Q: What does r2SCAN+rVV10 give for K2SnSe3 (Cmce)?
A: The unit cell volume (48 atoms) is 1408 Å³ and the volume per atom is 29.33 Å³.

Q: What does rVV10 give for Ge₂As₂Te₅ (P-3m1)?
A: The unit cell volume (Z = 1) is 261.5 Å³.

Q: What does r2SCAN give for ZnHfMg (P4/nmm)?
A: The cell volume V is 114.9 Å³, the number of formula units Z is 2 and the volume per atom is 19.15 Å³.

Q: What does PBEsol give for NbTiCa₂Se₆ (P-3m1)?
A: The unit cell volume is 233.4 Å³ and the number of atoms in the cell is 10.

Task: estimate the PBE+U result for GdCu9In2 (P4/mbm).
Answer: volume of the unit cell 363.1 Å³ and number of atoms in the cell 24

Task: estimate the r2SCAN+rVV10 result for BiPt₂Sb (Pmmn).
Answer: cell volume V (Z = 2) 173.5 Å³

Q: What does HSE06 give for Cu2InGaSe4 (I-4)?
A: The unit-cell volume is 412.6 Å³ and the number of formula units Z is 2.

Q: What does MACE-MPA-0 (machine-learned potential) give for Mg₂Cu₇Ca₃ (R-3m)?
A: The conventional cell volume (hexagonal axes) is 652.2 Å³ and the number of atoms in the cell is 36.

Q: What does HISS give for ScFeGa5 (P4/mmm)?
A: The unit cell volume is 109.7 Å³ and the number of atoms in the cell is 7.

Task: estimate the SevenNet-0 (machine-learned potential) result for Al₂FeMn₄O (P-3m1) (remark: doubtful: it relaxed to a cell whose proportions differ from the given one's by over 8%).
Answer: unit-cell volume (Z = 1) 103.4 Å³

Q: What does PBEsol give for Sn₂W (P6₄22)?
A: The volume of the unit cell is 172.3 Å³ and the number of formula units Z is 3.

Q: What does r2SCAN+rVV10 give for Si₂STeSe₂ (Cm)?
A: The unit cell volume (12 atoms) is 353.8 Å³.

Task: estimate the r2SCAN+D3(BJ) result for AgYSTe (C2/m).
Answer: volume of the conventional unit cell 404.6 Å³ and number of formula units Z 4

Q: What does LDA give for GeSi₂C₃ (P3m1)?
A: The volume of the conventional unit cell (12 atoms) is 128.5 Å³.

Task: estimate the r2SCAN result for Cu₂LuLaO₂Se₂ (P4mm).
Answer: conventional cell volume 135.7 Å³, number of atoms in the cell 8 and volume per atom 16.96 Å³

Q: What does PBEsol give for Mg₄CdSSe₄ (Imm2)?
A: The unit cell volume is 526.0 Å³, the number of formula units Z is 2 and the volume per atom is 26.30 Å³.

Task: estimate the r2SCAN+rVV10 result for InBa₂NaTe₃ (R3m).
Answer: unit cell volume (hexagonal axes) 820.3 Å³ and number of formula units Z 3

Q: What does GFN1-xTB (tight binding) give for ordered GaP₀.₆₂₅As₀.₃₇₅ (Pm)?
A: The unit-cell volume (16 atoms) is 368.0 Å³.

Q: What does r2SCAN give for Al₂EuCeO₆ (Imm2)?
A: The unit cell volume is 210.8 Å³ and the number of formula units Z is 2.

Task: estimate the r2SCAN+D4 result for beta-gallium(III) nitride.
Answer: cell volume V 90.09 Å³, number of formula units Z 4 and volume per atom 11.26 Å³

Task: estimate the r2SCAN result for ThNi2P2 (Pnma).
Answer: cell volume V (Z = 4) 317.0 Å³

Task: estimate the r2SCAN+D3(BJ) result for Cu3Sn (P63/mmc).
Answer: unit-cell volume 109.7 Å³, number of formula units Z 2 and volume per atom 13.71 Å³

Q: What does PET-OMAD-S (machine-learned potential) give for LiZnPTe4 (I-4)?
A: The volume of the unit cell is 427.7 Å³ and the number of formula units Z is 2.

Task: estimate the PBEsol result for SiGe₅ (I-4m2).
Answer: cell volume (Z = 2) 269.3 Å³

Task: estimate the r2SCAN result for Al₂Ir₂Nd (P4/nmm).
Answer: unit cell volume 184.5 Å³, number of atoms in the cell 10 and volume per atom 18.45 Å³

Task: estimate the r2SCAN result for OsWB₄ (Pmma).
Answer: unit-cell volume 110.3 Å³, number of atoms in the cell 12 and volume per atom 9.190 Å³

Task: estimate the PBEsol+SOC result for SnZr₃ (Pm-3m).
Answer: conventional cell volume (4 atoms) 85.91 Å³

Task: estimate the PBEsol result for Au₃Pd (I4/mmm).
Answer: unit cell volume 130.6 Å³, number of formula units Z 2 and volume per atom 16.33 Å³

Q: What does LDA give for AlGa₂InSe₆ (R3)?
A: The volume of the unit cell (hexagonal axes) is 646.1 Å³ and the number of formula units Z is 3.

Q: What does r2SCAN give for Ba3Ga4O6(AsO4)2 (P321)?
A: The unit cell volume (Z = 1) is 333.3 Å³.

Q: What does r2SCAN give for ScZrFe4Si4 (P4/mmm)?
A: The unit-cell volume (Z = 1) is 143.3 Å³.

Task: estimate the PBEsol result for Au₂As (Immm).
Answer: unit cell volume 115.7 Å³, number of formula units Z 2 and volume per atom 19.28 Å³